Computed values

## orthorhombic InPt<sub>5</sub>Mg<sub>2</sub> (Pbam, #55)
DFT (r2SCAN) results
unit-cell volume: 252.8 Å³
number of formula units Z: 2

## La4Cu6MnS10 (P-1)
DFT (r2SCAN) results
unit-cell volume: 406.8 Å³
number of formula units Z: 1

## Ti4AlC2As (P-6m2)
DFT (r2SCAN) results
unit-cell volume: 109.0 Å³
number of formula units Z: 1

## tetragonal AlScMg<sub>2</sub> (I4/mmm, #139)
PET-OMat-S (machine-learned potential) results
unit-cell volume: 335.8 Å³
number of atoms in the cell: 16

## orthorhombic Th<sub>2</sub>La<sub>3</sub>NaRb<sub>6</sub>O<sub>12</sub> (Pnnm, #58)
DFT (r2SCAN) results
unit-cell volume (Z = 2): 933.1 Å³

## monoclinic AlAuSe<sub>2</sub> (C2/c, #15)
PET-OMat-S (machine-learned potential) results
unit-cell volume (Z = 4): 366.3 Å³

## Ti3Rh2NiGa2Al (Amm2)
DFT (r2SCAN) results
unit-cell volume (Z = 2): 261.5 Å³

## orthorhombic ZnV<sub>2</sub>O (Cmcm, #63)
hybrid DFT (HSE06) results
unit-cell volume (16 atoms): 176.4 Å³

## cubic Rh<sub>16</sub>Zr<sub>6</sub>Si<sub>7</sub> (Fm-3m, #225)
DFT (r2SCAN) results
unit-cell volume: 1714 Å³
number of atoms in the cell: 116
volume per atom: 14.78 Å³

## tetragonal Bi<sub>2</sub>Ca<sub>2</sub>Sr<sub>2</sub>S (I4/mmm, #139)
DFT (r2SCAN) results
unit-cell volume (Z = 2): 476.1 Å³

## rhombohedral TlCsF<sub>3</sub> (R-3, #148)
DFT (r2SCAN) results
unit-cell volume (hexagonal axes, 30 atoms): 654.3 Å³

## monoclinic Al<sub>10</sub>PdBa<sub>3</sub>O<sub>20</sub> (C2/m, #12)
DFT (r2SCAN) results
unit-cell volume (68 atoms): 845.9 Å³